Computed values

With r²SCAN, we obtain for Rb2Li2ZrS4 (C2/m) an electron mass (along b) of 0.31 m_e and an electron mass (along c) of 0.88 m_e.

With r2SCAN+rVV10, we obtain for MgIn₂Te₄ (magnesium indium telluride) (R3̄m) an electron mass (in the ab plane) of 0.12 m_e and an electron mass (along c) of 0.14 m_e.

Calculations on GdMnSbO6 (P312) with r2SCAN+U yield an electron mass (in the ab plane) of 8.9 m_e and an electron mass (along c) of 8.4 m_e.

With r2SCAN+rVV10, we obtain for YZnInSe₃ (Cmcm) an electron mass (along a) of 0.37 m_e, an electron mass (along b) of 0.81 m_e and an electron mass (along c) of 1.6 m_e.

Calculations on K₆AuH₂F₃ (C2/m) with r²SCAN yield an electron mass (at 24° from [10−1]) of 0.48 m_e, an electron mass (along b) of 0.66 m_e and an electron mass (at 18° from [101]) of 0.73 m_e.

Calculations on Bi(NO₃)₃ (P2₁/c) with r2SCAN+rVV10 yield an electron mass (along b) of 3.2 m_e, an electron mass (at 23° from [101]) of 8.3 m_e and an electron mass (at 17° from [10−1]) of 36 m_e.

With r2SCAN+rVV10, we obtain for Rb₂CuTaS₄ (Fddd) an electron mass (along a) of 1.2 m_e, an electron mass (along b) of 3.8 m_e and an electron mass (along c) of 17 m_e.

With r²SCAN, we obtain for LiTlInF₆ (P312) an electron mass (in the ab plane) of 2.3 m_e and an electron mass (along c) of 1.4 m_e.

Calculations on C₁₈H₂₀N₂Se₂ (P1̄) with r2SCAN+rVV10 yield an electron mass (at 12° from b) of 1.8 m_e, an electron mass (at 31° from the normal to the bc plane) of 2.3 m_e and an electron mass (at 10° from [1−11]) of 10 m_e.

Calculations on BaAl₂Cl₈ (barium tetrachloroaluminate) (P2/c) with r2SCAN+rVV10 yield an electron mass (at 3° from c) of 0.45 m_e, an electron mass (along b) of 0.59 m_e and an electron mass (at 3° from the normal to the bc plane) of 0.91 m_e.

Calculations on CuMgAs₂O₇ (P2₁/c) with r²SCAN yield an electron mass (along b) of 7.4 m_e and an electron mass (at 9° from [10−1]) of 37 m_e.

Calculations on CaRhF₆ (R3̄) with r²SCAN yield an electron mass (in the ab plane) of 9.2 m_e and an electron mass (along c) of 7.2 m_e.

Calculations on KI2 (I4/mmm) with r2SCAN+rVV10 yield an electron mass (in the ab plane) of 3.0 m_e and an electron mass (along c) of 0.27 m_e.

Calculations on Li2YAtO6 (R-3) with r²SCAN yield an electron mass (in the ab plane) of 1.5 m_e and an electron mass (along c) of 0.93 m_e.

Calculations on Na₂LiCaCl₅ (Cmc2₁) with r2SCAN+rVV10 yield an electron mass (along a) of 0.44 m_e, an electron mass (along b) of 0.46 m_e and an electron mass (along c) of 0.47 m_e.

With r²SCAN, we obtain for SmMnSbO (P4/nmm) an electron mass (in the ab plane) of 2.3 m_e and an electron mass (along c) of 2.9 m_e.